First-principles data

Compound & Symmetry & Method & Remark & Result \\
\hline
BeZn2S3 & Imm2 & TM & doubtful: the cell isn't fully relaxed & unit cell volume (Z = 2) 209.7 Å³ \\
Cl$_{6}$K$_{3}$Sb & Fm$\bar{3}$m, #225 & DFT (LDA) & - & unit cell volume 1239 Å³; number of formula units Z 4 \\
CdFe$_{6}$Ge$_{6}$ & P6/mmm, #191 & DFT-r2SCAN & - & conventional cell volume (Z = 1) 184.0 Å³ \\
CuGa$_{2}$ & P$\bar{3}$m1, #164 & DFT-PBEsol & - & volume of the conventional unit cell 44.23 Å³; number of formula units Z 1; volume per atom 14.74 Å³ \\
chalcopyrite cadmium germanium diarsenide & - & MACE-MPA-0 (machine-learned potential) & - & conventional cell volume (16 atoms) 421.4 Å³ \\
ClO$_{3}$Rb & R3m, #160 & WC & - & unit-cell volume (hexagonal axes) 252.0 Å³; number of formula units Z 3 \\
C$_{6}$Mo$_{3}$TaTi$_{4}$ & P1, #1 & DFT-r2SCAN & - & conventional cell volume (14 atoms) 162.6 Å³ \\
BC$_{2}$LuMg & Cm, #8 & DFT-r2SCAN & - & cell volume 129.4 Å³; number of formula units Z 2 \\
GeLi$_{2}$Te$_{3}$ & Cmc2$_{1}$, #36 & r²SCAN+rVV10 & - & unit-cell volume (24 atoms) 722.9 Å³; volume per atom 30.12 Å³ \\
B$_{5}$In$_{3}$N$_{8}$ & Pmm2, #25 & DFT (LDA) & - & unit cell volume 172.8 Å³; number of formula units Z 1 \\
VNbCN & P4/nmm & BEEF-vdW & - & unit cell volume 81.06 Å³; number of atoms in the cell 8 \\
I$_{6}$TaV & P$\bar{3}$1m, #162 & DFT-r2SCAN & - & volume of the conventional unit cell (Z = 1) 311.4 Å³ \\
Mg3Cd2ZnSe6 & P3m1 & DFT (LDA) & - & cell volume (Z = 1) 302.9 Å³ \\
BeCdSeTe & P3m1, #156 & PET-OMat-S (machine-learned potential) & - & volume of the unit cell (4 atoms) 104.4 Å³ \\
Cd4SnTe5 & Immm & DFT-HSE06 & - & volume of the unit cell (20 atoms) 572.4 Å³ \\
CoGaMn$_{4}$ & C2/m, #12 & DFT-PBEsol & doubtful & volume of the conventional unit cell (12 atoms) 133.4 Å³ \\
Ga2Al2BP5 & Cm & PET-OMat-S (machine-learned potential) & - & volume of the conventional unit cell 375.3 Å³; number of atoms in the cell 20; volume per atom 18.77 Å³ \\
CuAg4 & Immm & r²SCAN+rVV10 & - & volume of the conventional unit cell (10 atoms) 158.8 Å³; volume per atom 15.88 Å³ \\
Al$_{4}$As$_{3}$In$_{3}$P$_{4}$ & R3m, #160 & PET-OMat-S (machine-learned potential) & - & volume of the conventional unit cell (hexagonal axes, Z = 3) 1020 Å³ \\
Ba$_{4}$O$_{15}$PbSn$_{5}$ & P4/mmm, #123 & MACE-MPA-0 (machine-learned potential) & - & unit-cell volume 363.1 Å³; number of atoms in the cell 25 \\
BiNaTe$_{2}$ & R$\bar{3}$m, #166 & DFT-PBE & - & volume of the conventional unit cell (hexagonal axes) 403.9 Å³; number of formula units Z 3 \\
IrLiSb & P4/nmm, #129 & DFT-r2SCAN & - & cell volume V (6 atoms) 110.5 Å³ \\
C$_{2}$LiMnO$_{6}$ & P$\bar{1}$, #2 & r²SCAN+U & - & unit cell volume 93.00 Å³; number of formula units Z 1; volume per atom 9.300 Å³ \\
Al$_{3}$Ru & P$\bar{3}$m1, #164 & SG4 & - & conventional cell volume 60.12 Å³; number of formula units Z 1; volume per atom 15.03 Å³ \\